{"compound": "SrCoAs2", "space_group": "Cmcm", "method": "r²SCAN", "volume of the conventional unit cell (Z = 4) [Å³]": 318.1, "volume per atom [Å³]": 19.88}